Computed values

## Fe3Hf2Ru3Si3Zr (Imm2, No. 44)
DFT-PBEsol results
volume: 14 Å3/atom

## Tm6Zn23 intermetallic (Fm-3m, No. 225)
DFT (r2SCAN) results
root-mean-square displacement of Tm along one axis at 298 K: 0.083 angstrom
root-mean-square displacement of Zn along one axis at 298 K: 0.093 angstrom

## Ag3Br2F6Rh (C2/m, No. 12)
DFT (r2SCAN) results
⟨μ_spin(Rh)⟩ including induced moments: 1.55 μ_B

## ordered Ga0.875Al0.125S (P3m1, No. 156), +2% biaxial (0001) strain at constant perpendicular cell length
mBJ results
effective mass of electrons: 0.81 m₀

## Ti3ZrBi2P2 (P3m1), on the lattice of Hf3ZrBi2P2
hybrid DFT (HSE06) results
N(E) within ~0.2 eV of EF: 0.293 states/eV per atom

## ordered NiSn1.25Ge0.75 (P-43m, No. 215), [001] axis strained uniaxially by +0.8%
PET-OMat-S (machine-learned potential) results
elastic strain energy: 0.340 meV atom⁻¹
σ (uniaxial, tension positive): 0.713 GPa

## potassium titanium chloride (K2Ti3Cl9) (P-1, No. 2)
r²SCAN+U+rVV10 results
calculated lowest direct bandgap: 1.35 eV

## a-O-Te (33.3 at.% Te, balance O), C-for-O substitution (C_O), arithmetic mean over sites
hybrid DFT (HSE06) results
remark: this method failed its lab check; a learned potential made the glass; the carrier often lies away from the defect
(-1/-2) charge transition level above the VBM: 2.03 eV
(-1/-2) charge transition level below the CBM: 1.90 eV